DFT results

At6Cs2Th (space group Fm-3m) was studied in r2SCAN+rVV10, where its unit cell volume equals 1827 Å³, its number of formula units Z equals 4 and its volume per atom equals 50.75 Å³.